DFT results

| formula | space group | functional | plasma energy of the free electrons [eV] |
|---|---|---|---|
| YZr4N4 | I4/m | r2SCAN+rVV10, from the optical spectrum | 4.18 |
| Ni2V8O15 | C2/c | r2SCAN, from the optical spectrum | 0.63 |